DFT results

| compound | symmetry | case | functional | remark | result |
|---|---|---|---|---|---|
| monoclinic HfO2 | P21/c | W on Hf's site next to a vacancy of Hf | HSE06 | W_Hf–v_Hf can rearrange into a lower defect; v_Hf(-4) may not be converged | binding energy (isolated defects minus complex) for ($\mathrm{W_{Hf}}$-$\mathrm{V_{Hf}}$)[2-] formed from $\mathrm{W_{Hf}}$[2+] + $\mathrm{V_{Hf}}$[4-] 2.52 eV; binding energy (isolated defects minus complex) for ($\mathrm{W_{Hf}}$-$\mathrm{V_{Hf}}$)[3-] formed from $\mathrm{W_{Hf}}$[1+] + $\mathrm{V_{Hf}}$[4-] 1.37 eV |
| wurtzite gallium(III) nitride | - | boron–carbon defect pair (BGa–CGa) | r2SCAN | - | binding energy (isolated defects minus complex) for ($\mathrm{B_{Ga}}$-$\mathrm{C_{Ga}}$)[2+] formed from $\mathrm{B_{Ga}}$[0] + $\mathrm{C_{Ga}}$[2+] 0.98 eV; binding energy (isolated defects minus complex) for ($\mathrm{B_{Ga}}$-$\mathrm{C_{Ga}}$)[1+] formed from $\mathrm{B_{Ga}}$[0] + $\mathrm{C_{Ga}}$[1+] 0.62 eV |